formula; symmetry; system; method; result
LaNi2Ag3Sb4; Pc; no spin; r2SCAN+rVV10; "mass density 8.36 g/cm3; cohesive energy (E_coh) 3.86 eV/atom; DOS(EF) 0.346 per eV per atom"
Hf₈NiCu₃; No. 123; -; GGA-PBEsol; E_f -0.20 eV/atom